DFT results

We ran r²SCAN+SOC on In2AlN2As [P3m1] and found that its formation energy is -0.3 eV/atom.